| Crystal | Symmetry | System | experiment | Theory | Remark | Result |
|---|---|---|---|---|---|---|
| orthorhombic GeAsS | Pnna | holes in the valence band | - | HSE06 + spin-orbit coupling | - | 900 K Seebeck coefficient when doped to 1e+18 carriers per cubic centimeter 766 μV K⁻¹; 900 K Seebeck coefficient when doped to 1e+19 carriers per cubic centimeter 568 μV K⁻¹; 900 K Seebeck coefficient when doped to 1e+20 carriers per cubic centimeter 370 μV K⁻¹; 900 K Seebeck coefficient when doped to 1e+21 carriers per cubic centimeter 178 μV K⁻¹ |
| (110) orthorhombic Li₃MgGeP₃ surface | C222₁ | - | - | r²SCAN | - | surface energy σ 0.61 J/m^2 |
| melt-quenched amorphous Al₀.₇₆Si₀.₂₄O₁.₁₂N₀.₃₃ | - | - | - | r²SCAN | a learned potential made the glass | static dielectric constant 8.729 |
| tetragonal indium tantalate | I4₁/a | - | - | r²SCAN | - | lowest zone-center optical phonon frequency (negative if imaginary) 25.86 cm^-1; average electronic part of the relative permittivity 4.710; polarization-averaged long-wavelength refractive index 2.170; extraordinary minus ordinary refractive index -0.092 |
| C5H10ErNO8 | P21 | (10-2) surface, ending in H (out of HO) over H, O (out of 3 O), H2N (out of H4NO), half a plane of C, CH, H, H (out of CHO), O (out of HO2), HO (out of HO2), CO (out of CHO), half a plane of C, H2O (out of H4NO), 2 O (out of 3 O), Er, C, O (out of HO) and HO, from the bulk band edges | - | r²SCAN+rVV10 | 4f levels left out | surface ionization potential (IP) 6.73 eV |
| cubic Lu₃Cu₃Sb₄ | I-43d | elements: metals | - | r²SCAN+rVV10 | another defect is cheaper | lowest antisite pair formation energy 4.62 eV |
| Cu3Ag | C2/m | - | - | r²SCAN | - | C_abs/V of a small sphere in water (400–700 nm) 31 μm²/μm³; C_abs/V of a small sphere in water (700–1350 nm) 0.75 μm²/μm³ |
| tetragonal Ca₄Sb₂S | I4/mmm | - | - | HSE06 | - | calculated bandgap energy 1.44 eV |
| orthorhombic nickel(II) sulfate | Pmn2₁ | 300 K | - | r²SCAN+U | - | 50% quantile of the κ_L-weighted phonon frequency distribution for a 100 nm grain size 95 cm^-1; 90% quantile of the κ_L-weighted phonon frequency distribution for a 100 nm grain size 193 cm^-1 |
| monoclinic SrMg₃Zn₂ | C2/m | - | - | r²SCAN | - | optical reflectivity R at 450 nm 70 %; optical reflectivity R at 550 nm 70 %; optical reflectivity R at 633 nm 72 %; optical reflectivity R at 650 nm 72 % |
| hexagonal CaRuGe₃ | P6₃/mmc | - | - | r²SCAN | metallic, and in good metals electrons carry most of the heat | K/G 2.42; longitudinal speed of sound 5.06 km s⁻¹; transverse wave speed c_T 2.61 km s⁻¹; mean sound speed 2.93 km s⁻¹; Debye characteristic temperature 329 K; κ_L,min 0.82 W/m-K |
| YCl | R-3m | - | - | r²SCAN+rVV10 | metallic, and in good metals electrons carry most of the heat | Debye characteristic temperature 221 K; κ_L,min 0.47 W/m-K |
| orthorhombic Mg₁₄ZnSi | Amm2 | - | - | r²SCAN | - | formation energy per atom 0.03 eV atom⁻¹ |
| trigonal ErAl₂Ge₂ | P-3m1 | - | - | r²SCAN | - | bulk modulus B_0 80 GPa |
| triclinic BiVO(PO₄) | P-1 | - | - | HSE06 | - | calculated bandgap energy 2.16 eV |
| Kr | Fm-3m | at 6 GPa | - | LDA | - | V/N 27.7 Å3/atom |
| tetragonal K₂ZnCl₂F₂ | I4/mmm | - | - | r²SCAN | - | electron DOS mass m_de 0.51 m_e; N_c at 300 K 9.1e+18 cm⁻³; energy separation to the next conduction band 3.07 eV; m_h* 4.9 m_e; DOS effective mass m*_DOS (holes) 9.1 m_e; effective valence band density of states (300 K) 6.9e+20 cm⁻³ |
| hexagonal Zr₄SnN₂S | P-6m2 | - | - | r²SCAN | - | bulk modulus B_0 160 GPa |
| hexagonal Mo₂Pd₆Ag | P-6m2 | - | - | r²SCAN | - | V_zz at the Mo nucleus 1.82 ×10²¹ V/m²; η_Q(Mo) 0.00; abs(C_Q) for Mo 0.966 MHz; position of the highest-frequency peak in the molybdenum NQR spectrum 0.290 MHz; V_zz at the Ag nucleus -2.86 ×10²¹ V/m²; η_Q(Ag) 0.00 |
| tetragonal SrLa₃Mg₄ | I4/mmm | - | - | HSE06 | doubtful: it includes the strain energy of another functional's geometry | formation energy per atom -0.12 eV atom⁻¹ |
| V4Mo3Ru | P4/mmm | - | - | r²SCAN | - | V/N 14.0 Å3/atom |
| cubic Gd₂CdSe₄ | Fd-3m | - | Gd2CdSe4 (Th3P4 type, I-43d): density = 6.94 g/cm³ | r²SCAN+rVV10 | - | hull distance 36 meV per atom; E_coh 4.68 eV atom⁻¹; calculated density 6.06 g/cm3 |
| monoclinic TlPb₂InF₈ | P2/m | - | - | HSE06 | - | calculated direct band gap 4.47 eV; calculated energy gap including spin-orbit interaction 4.17 eV; calculated smallest same-k valence-to-conduction gap with SOC 4.24 eV |
| Zr2V3Ir | R-3m | - | - | MGGAC | doubtful: the average over energy may be far from the value at the Fermi level itself, and can even change the other way | electronic DOS in a window of about ±0.4 eV centered on the Fermi energy 0.717 states/eV per atom |
| rhombohedral In₂Al₂As₃Bi | R3m | - | - | rev-vdW-DF2 | - | electronic DOS in a window of about ±0.2 eV centered on the Fermi energy 0.154 states/eV per atom |
| CaCu4Zn4 | I4/m | - | - | r²SCAN | - | plasma frequency 5.80 eV; root mean square (RMS) electron velocity on the Fermi surface 7.34 ×10⁵ m/s; ρ_0λ product 11.8 ×10⁻¹⁶ Ω m²; plasma frequency along the direction where it is lowest 5.30 eV; largest intraband plasma frequency 6.70 eV; product of resistivity and electron mean free path along the most favourable axis 9.30 ×10⁻¹⁶ Ω m² |
| orthorhombic La₃Cu₂Sn₂ | Immm | - | - | r²SCAN+rVV10 | - | formation energy per atom -0.60 eV atom⁻¹ |
| Sr6SnO8 | Fm-3m | - | - | r²SCAN | - | mean on-site force constant Φ_ii of Sr 125 N/m; mean on-site force constant Φ_ii of Sn 344 N/m; mean on-site force constant Φ_ii of O 119 N/m |
| trigonal Ba₃NiGe₂O₈ | P-3m1 | - | - | PBEsol | - | maximum spin magnetic moment on a single atom 1.599 μ_B |
| (10-10) hexagonal Ca₃Mg₃In₂Ga surface | P-62m | 6.9-Å-thick slab | - | PBEsol | doubtful | electronic DOS in a window of about ±0.2 eV centered on the Fermi energy 0.851 states/eV per atom |
| orthorhombic Sc₅Ni₂In₄ | Pbam | - | - | r²SCAN | - | V_zz at the Ni nucleus 4.38 ×10²¹ V/m²; η_Q(Ni) 0.32; abs(C_Q) for Ni 17.2 MHz; position of the highest-frequency peak in the nickel NQR spectrum 8.74 MHz |
| orthorhombic K₂PuF₆ | Immm | - | - | r²SCAN+U | - | hull distance 0.0 meV per atom; calculated density 4.78 g/cm3 |